Computed values

| compound | space group | method | states at the Fermi level [per eV per atom] |
|---|---|---|---|
| monoclinic NbVWMo3 | P21/m | r²SCAN | 0.50 |
| orthorhombic Ca2GaSi3 | Fmmm | r²SCAN | 0.43 |
| monoclinic Ca2Ir | C2/m | r²SCAN | 0.28 |
| orthorhombic Nb3Rh4In | Pmma | r²SCAN | 0.68 |
| tetragonal Rh2CuZn | P4/mmm | r²SCAN | 0.77 |
| Li3Mn3VS8 | R-3m | r²SCAN | 0.45 |
| tetragonal SrW2Si2C | P4/mmm | r²SCAN | 0.44 |
| orthorhombic La3Pd2Ag3 | Cmcm | r²SCAN | 0.55 |
| monoclinic La3Y7 | C2/m | r²SCAN | 1.15 |
| NdYb3S6 | P21/m | r²SCAN+rVV10 | 0.54 |
| hexagonal Ca3PdGa3Si2 | P-62m | r²SCAN | 0.29 |
| VNi3Pt6 | P21/m | r²SCAN | 0.84 |
| tetragonal Au5SiSb | P4/mmm | r²SCAN | 0.24 |
| CaYIn6 | P4/mmm | r²SCAN | 0.49 |
| tetragonal Zr4TaIn3 | I4/mmm | r²SCAN | 0.33 |
| cubic HfCoPtZn | F-43m | r²SCAN | 0.28 |
| quadruple perovskite PrCu3Mn4O12 | - | r²SCAN+U | 0.15 |
| tetragonal Sr2ScAg3Sn4 | P-4m2 | r²SCAN | 0.34 |
| orthorhombic PtInAl | Pnma | r²SCAN | 0.34 |
| tetragonal NiRh4ZnGa2 | P4/mmm | r²SCAN | 0.36 |
| LaRhCu4 | Cmmm | r²SCAN | 0.31 |
| La2IrSn | Cmcm | r²SCAN | 0.50 |
| monoclinic Cu2SbSe3 | C2/m | r²SCAN+rVV10 | 0.55 |
| orthorhombic Sc2Ge5 | Pmmn | r²SCAN | 0.36 |